Computed values

| Crystal | Symmetry | System | expt. | Theory | Result |
|---|---|---|---|---|---|
| LaPdCd | P31m | Li substituting for Pd (next to 3 Cd and 6 La), 1 in 9 | - | GGA-PBEsol | DOS near EF (about ±0.4 eV) 0.729 states/eV per atom |
| trigonal Ca1 Ge2 In2 | P-3m1, #164 | La_{Ca}, substituted fraction x = 1/6 | - | WC | DOS near EF (about ±0.4 eV) 0.227 states/eV per atom |
| hexagonal N6 Nb5 Ta1 | P-6, #174 | - | - | r²SCAN | DOS near EF (about ±0.4 eV) 0.148 states/eV per atom; largest normal-mode wavenumber at the simulation cell's Brillouin-zone center 675.5 cm⁻¹; energy relative to the composition-weighted average of TaN and NbN in their P-62m forms -3.354 meV per atom |
| trigonal Hf1 Si1 Ti1 | P31m, #157 | - | - | LDA | DOS near EF (about ±0.4 eV) 0.701 states/eV per atom |
| orthorhombic Co1 Fe1 Ni3 Pt1 V2 | Imm2, #44 | - | - | vdW-DF2 | DOS near EF (about ±0.4 eV) 1.026 states/eV per atom; degree of spin polarisation around EF -16.73 %; maximum atom-resolved spin moment 2.598 Bohr magnetons |
| Hf4SeS | P-6m2 | neutral S vacancy, 24-atom cell | - | GGA-PBEsol | DOS near EF (about ±0.4 eV) 0.502 states/eV per atom |
| rhombohedral tantalum(IV) sulfide | R-3m, #166 | Bi_{S} (site 1 of 2), substituted fraction x = 1/16 | - | r²SCAN | DOS near EF (about ±0.4 eV) 0.464 states/eV per atom |
| rhombohedral In3 S2 Se2 | R3m, #160 | V_{In}^{×} (site 2 of 4), 28 atoms per supercell | - | HSE12s | DOS near EF (about ±0.4 eV) 0.135 states/eV per atom |
| Co2Al5 | P63/mmc | Pb substituting for Al (next to 6 Al and 6 Co), 1 in 20 | - | r²SCAN | DOS near EF (about ±0.4 eV) 0.290 states/eV per atom |
| Lu9ZnGa2 | Cmmm | on the lattice of Y9ZnGa2 | - | r²SCAN | DOS near EF (about ±0.4 eV) 0.985 states/eV per atom |
| triclinic ordered PtS0.5Se0.75Te0.75 | P1, #1 | S_{i}^{×}, 24 atoms per supercell | - | vdW-DF3-opt2 | DOS near EF (about ±0.4 eV) 0.305 states/eV per atom |
| orthorhombic Ca1 Pt2 Sc1 | Amm2, #38 | - | - | BEEF-vdW | DOS near EF (about ±0.4 eV) 0.544 states/eV per atom |
| monoclinic ordered Ti0.5Zr0.5Se1.75Te0.25 | Pm, #6 | - | - | rev-vdW-DF2 | DOS near EF (about ±0.4 eV) 0.315 states/eV per atom |
| orthorhombic ordered Ta3W0.5Mo0.5 | Cmmm, #65 | - | - | r²SCAN | DOS near EF (about ±0.4 eV) 1.051 states/eV per atom; relative energy E_rel (reference: I4/mmm ordering) -0.481 meV per atom |
| orthorhombic Al3 Cu12 Ti1 | Fmm2, #42 | +1% uniaxial strain parallel to [100] | - | r²SCAN | DOS near EF (about ±0.4 eV) 0.299 states/eV per atom; total energy per atom referenced to zero strain 0.826 meV per atom; σ (uniaxial, tension positive) 2.326 GPa |
| L12 CrPt3 | Pm-3m | - | ordered moment = 2.22 μB (for Cr, 300 K, ordered alloy) | HISS | DOS near EF (about ±0.4 eV) 0.699 states/eV per atom; degree of spin polarisation around EF 56.57 %; maximum atom-resolved spin moment 3.605 Bohr magnetons |